Calculations on Pd<sub>5</sub>Co<sub>2</sub>SiGe<sub>3</sub> (P3m1) with v2-sregTM yield an electronic DOS in a window of about ±0.4 eV centered on the Fermi energy of 0.563 states/eV per atom.

Calculations on FeCoPd<sub>4</sub>Ni<sub>10</sub> (C2/m) (-1% uniaxial strain along [010]) with r2SCAN yield an electronic DOS in a window of about ±0.4 eV centered on the Fermi energy of 0.973 states/eV per atom, a spin polarisation in the vicinity of the Fermi level of -66.77 %, a largest atomic spin magnetic moment of 3.111 Bohr magnetons, a strain energy of 0.737 meV per atom and a uniaxial stress (+ tensile, − compressive) of -1.996 GPa.

Calculations on In-site Sn (site 2 of 2) in InGaSb<sub>2</sub> (C222) (1 in 9) with PBEsol yield an electronic DOS in a window of about ±0.4 eV centered on the Fermi energy of 0.428 states/eV per atom.

With SG4, we obtain for La<sub>5</sub>CuBi<sub>3</sub> (P6<sub>3</sub>/mcm) an electronic DOS in a window of about ±0.4 eV centered on the Fermi energy of 1.033 states/eV per atom.

With r2SCAN, we obtain for ZrTiIr4Cu2 (P4/mmm) (at 2 GPa) an electronic DOS in a window of about ±0.4 eV centered on the Fermi energy of 0.708 states/eV per atom.

With optB88-vdW, we obtain for Y6N5F (C2/m) an electronic DOS in a window of about ±0.4 eV centered on the Fermi energy of 0.210 states/eV per atom.

Calculations on Al at the Fe position (Al_Fe) in monoclinic FeIrPt6 (C2/m) (sublattice concentration 1/4) with PBEsol yield an electronic DOS in a window of about ±0.4 eV centered on the Fermi energy of 0.894 states/eV per atom, a spin polarisation in the vicinity of the Fermi level of 4.62 %, a total spin moment m<sub>s</sub> of the cell of 13.74 Bohr magnetons and a largest atomic spin magnetic moment of 3.217 Bohr magnetons.

Calculations on Cd substituting for Ga in MgGa (P-1) (1 in 16) with HSE06 yield an electronic DOS in a window of about ±0.4 eV centered on the Fermi energy of 0.283 states/eV per atom.

With PBEsol, we obtain for Al substituting for Sn in Ag2MnSnS4 (I-42m) (1 in 4) an electronic DOS in a window of about ±0.4 eV centered on the Fermi energy of 0.227 states/eV per atom, a spin polarisation in the vicinity of the Fermi level of 73.63 %, a total spin moment m<sub>s</sub> of the cell of 18.91 Bohr magnetons and a largest atomic spin magnetic moment of 3.967 Bohr magnetons.

With WC, we obtain for a neutral Au interstitial in La<sub>2</sub>Pd<sub>4</sub>AuSb<sub>3</sub> (P-4m2) (30-atom cell) an electronic DOS in a window of about ±0.4 eV centered on the Fermi energy of 0.443 states/eV per atom.

With PBEsol, we obtain for TaCo<sub>2</sub>B (P2<sub>1</sub>/c) an electronic DOS in a window of about ±0.4 eV centered on the Fermi energy of 0.829 states/eV per atom, a G<sub>Hill</sub> of 138.1 GPa, a polycrystalline Young's modulus (Hill) of 359.1 GPa, a ν<sub>VRH</sub> of 0.300, a longitudinal acoustic velocity (polycrystalline average) of 6.266 km s⁻¹ and a S-wave velocity of the polycrystalline material of 3.347 km s⁻¹.

With vdW-DF3-opt1, we obtain for N-site O in filled beta-Mn-type Mo<sub>3</sub>Pd<sub>2</sub>N (1 in 4) an electronic DOS in a window of about ±0.4 eV centered on the Fermi energy of 0.539 states/eV per atom.

With LDA, we obtain for Ba<sub>2</sub>Sr<sub>2</sub>Pt<sub>2</sub>AuZn (P-6m2) (2 + 2 superlattice) an electronic DOS in a window of about ±0.4 eV centered on the Fermi energy of 0.679 states/eV per atom.

With HSE03, we obtain for Mg<sub>14</sub>GaSn (Amm2) an electronic DOS in a window of about ±0.4 eV centered on the Fermi energy of 0.344 states/eV per atom.

With r2SCAN, we obtain for a neutral Hf-on-In antisite (next to 4 Hf, 4 In and 4 Sc) in Sc<sub>2</sub>HfIn<sub>3</sub> (P4/mmm) (24-atom cell) an electronic DOS in a window of about ±0.4 eV centered on the Fermi energy of 0.818 states/eV per atom.

With optPBE-vdW, we obtain for CuAuLi<sub>8</sub> (I4<sub>1</sub>/a) (+1% biaxial strain in the (001) plane, other dimensions held) an electronic DOS in a window of about ±0.4 eV centered on the Fermi energy of 0.377 states/eV per atom.

Calculations on IrIn<sub>3</sub> (Cmcm) with r2SCAN yield an electronic DOS in a window of about ±0.4 eV centered on the Fermi energy of 0.367 states/eV per atom.

With r2SCAN, we obtain for Ti<sub>3</sub>Co<sub>2</sub> (P4/mmm) an electronic DOS in a window of about ±0.4 eV centered on the Fermi energy of 0.790 states/eV per atom, a spin polarisation in the vicinity of the Fermi level of 35.05 % and a largest atomic spin magnetic moment of 1.375 Bohr magnetons.

With LDA, we obtain for La<sub>2</sub>W<sub>4</sub>PbSiGe<sub>2</sub>C<sub>2</sub> (I4mm) an electronic DOS in a window of about ±0.4 eV centered on the Fermi energy of 0.513 states/eV per atom.

Calculations on Ti-site Rh in C54 titanium disilicide (25% Rh) with PBEsol yield an electronic DOS in a window of about ±0.4 eV centered on the Fermi energy of 0.388 states/eV per atom.

With optPBE-vdW, we obtain for TiCoNiAl<sub>2</sub> (Pm) (1 + 1 superlattice) an electronic DOS in a window of about ±0.4 eV centered on the Fermi energy of 0.927 states/eV per atom, a spin polarisation in the vicinity of the Fermi level of -9.21 % and a largest atomic spin magnetic moment of 0.606 Bohr magnetons.

With LDA, we obtain for Mg<sub>2</sub>Y<sub>3</sub>Sc (P4/mmm) an electronic DOS in a window of about ±0.4 eV centered on the Fermi energy of 1.405 states/eV per atom.

With vdW-DF3-opt2, we obtain for In<sub>4</sub>Sb (P-3m1) (remark: doubtful: differences from other cells or methods may come from unequal k-meshes, smearings or other settings) an electronic DOS in a window of about ±0.4 eV centered on the Fermi energy of 0.464 states/eV per atom.

With r2SCAN, we obtain for Ir-site Pt in Zr<sub>2</sub>V<sub>3</sub>Ir (R-3m) (25% Pt) (remark: doubtful: the average over energy may be far from the value at the Fermi level itself, and can even change the other way) an electronic DOS in a window of about ±0.4 eV centered on the Fermi energy of 0.793 states/eV per atom.